First-principles data

[r2SCAN+U] holmium chromium oxide (HoCrO3) in Pnma, no. 62, at 600 kelvin: frequency below which heat is carried in 100 nm grains (50%) = 73 cm-1, frequency below which heat is carried in 100 nm grains (90%) = 305 cm-1
[r2SCAN+U] silver zinc iron fluoride (AgZnFeF6) in P-31c, no. 163, at 300 kelvin: frequency below which heat is carried in 100 nm grains (50%) = 49 cm-1, frequency below which heat is carried in 100 nm grains (90%) = 205 cm-1
[r²SCAN] MgTiTeO6 in P-31c, no. 163, at 600 kelvin: frequency below which heat is carried in 100 nm grains (50%) = 85 cm-1, frequency below which heat is carried in 100 nm grains (90%) = 275 cm-1
[r²SCAN] CaSnWO6 in P-31c, at 600 K: frequency below which heat is carried in 100 nm grains (50%) = 61 cm-1, frequency below which heat is carried in 100 nm grains (90%) = 225 cm-1
[r²SCAN] NdAl3(BO3)4 in C2/c, at 300 K: frequency below which heat is carried in 100 nm grains (50%) = 134 cm-1, frequency below which heat is carried in 100 nm grains (90%) = 328 cm-1
[r²SCAN] Ag2Ga2GeO6 in C2/m, no. 12, at 600 kelvin: frequency below which heat is carried in 100 nm grains (50%) = 97 cm-1, frequency below which heat is carried in 100 nm grains (90%) = 255 cm-1
[r2SCAN+rVV10] MgAl2TeSe3 in P1, at 300 K: frequency below which heat is carried in 100 nm grains (50%) = 51 cm-1, frequency below which heat is carried in 100 nm grains (90%) = 108 cm-1
[r²SCAN] strontium silver phosphide (SrAgP) in P6_3/mmc, no. 194, at 600 kelvin: frequency below which heat is carried in 100 nm grains (50%) = 71 cm-1, frequency below which heat is carried in 100 nm grains (90%) = 140 cm-1